DFT results

Within SOGGA, monoclinic GePt$_{4}$Si$_{3}$Ta$_{4}$ [Cm] is found to have a conventional cell volume of 365.3 Å³ and a number of formula units Z of 2.

La2ICl5 [Pm] was studied in r²SCAN+rVV10, where its conventional cell volume equals 225.0 Å³ and its number of formula units Z equals 1.

Within DFT-PBE, BaPbTi2O6 [I4mm] is found to have a conventional cell volume (Z = 2) of 284.6 Å³ and a volume per atom of 14.23 Å³.

orthorhombic La$_{4}$N$_{2}$Te$_{3}$ [Pnnm] was studied in r²SCAN+D3(BJ)-ATM, where its conventional cell volume equals 538.0 Å³ and its number of formula units Z equals 2.

Within DFT-r2SCAN, tetragonal Ca$_{3}$ScZn$_{4}$ [P4/mmm] is found to have a conventional cell volume (8 atoms) of 181.2 Å³.

orthorhombic AsCdGeP [I2$_{1}$2$_{1}$2$_{1}$] was studied in DFT-r2SCAN, where its conventional cell volume (Z = 4) equals 381.1 Å³.

Within DFT-r2SCAN, Mg2FeIrGe2 [Ibam] is found to have a conventional cell volume of 399.6 Å³ and a number of formula units Z of 4.

monoclinic Al$_{2}$CaLaSi$_{2}$ [C2/m] was studied in DFT (LDA), where its conventional cell volume equals 256.6 Å³ and its number of formula units Z equals 2.

Within DFT-PBEsol, monoclinic CdCu$_{2}$GeSTe$_{3}$ [Cm] is found to have a conventional cell volume (Z = 2) of 408.7 Å³.

Within r²SCAN+rVV10, LaSb3S6 [P21/m] is found to have a conventional cell volume (20 atoms) of 511.2 Å³ and a volume per atom of 25.56 Å³.

Within DFT-r2SCAN, Hf2VSi2Ge [Cmmm] is found to have a conventional cell volume of 194.5 Å³ and a number of atoms in the cell of 12.

Within DFT-PBE, tetragonal Bi$_{2}$BrO$_{4}$Tb [P4/mmm] is found to have a conventional cell volume (8 atoms) of 144.3 Å³ and a volume per atom of 18.04 Å³.